Calculated properties

r2SCAN meta-GGA predicts that cubic NaCaTlPb (F-43m) has a σ_abs/V for a small spherical nanoparticle in water at λ = 400–700 nm of 45 μm²/μm³ and a σ_abs/V for a small spherical nanoparticle in water at λ = 700–1350 nm of 1.4 μm²/μm³.

r2SCAN meta-GGA predicts that orthorhombic ZnPt2RhO6 (Cmmm) has a σ_abs/V for a small spherical nanoparticle in water at λ = 400–700 nm of 9.4 μm²/μm³ and a σ_abs/V for a small spherical nanoparticle in water at λ = 700–1350 nm of 7.2 μm²/μm³.

r2SCAN meta-GGA gives hexagonal ZrCr3Ge2 (P6_3/mmc) a σ_abs/V for a small spherical nanoparticle in water at λ = 400–700 nm of 12 μm²/μm³ and a σ_abs/V for a small spherical nanoparticle in water at λ = 700–1350 nm of 3.6 μm²/μm³.

r2SCAN meta-GGA predicts that tetragonal Ta5Ga2Ge (I4/mcm) has a σ_abs/V for a small spherical nanoparticle in water at λ = 400–700 nm of 11 μm²/μm³ and a σ_abs/V for a small spherical nanoparticle in water at λ = 700–1350 nm of 4.8 μm²/μm³.

r2SCAN meta-GGA predicts that monoclinic MgAg5Ga6 (C2/m) has a σ_abs/V for a small spherical nanoparticle in water at λ = 400–700 nm of 11 μm²/μm³ and a σ_abs/V for a small spherical nanoparticle in water at λ = 700–1350 nm of 2.1 μm²/μm³.

r2SCAN meta-GGA predicts that V4CH3 (R-3m) has a σ_abs/V for a small spherical nanoparticle in water at λ = 400–700 nm of 13 μm²/μm³ and a σ_abs/V for a small spherical nanoparticle in water at λ = 700–1350 nm of 3.9 μm²/μm³.

r2SCAN meta-GGA gives orthorhombic NiPdSe (Pnma) a σ_abs/V for a small spherical nanoparticle in water at λ = 400–700 nm of 21 μm²/μm³ and a σ_abs/V for a small spherical nanoparticle in water at λ = 700–1350 nm of 4.8 μm²/μm³.

r2SCAN meta-GGA predicts that hexagonal Ba5Ga5Sb (P-6m2) has a σ_abs/V for a small spherical nanoparticle in water at λ = 400–700 nm of 15 μm²/μm³ and a σ_abs/V for a small spherical nanoparticle in water at λ = 700–1350 nm of 3.9 μm²/μm³.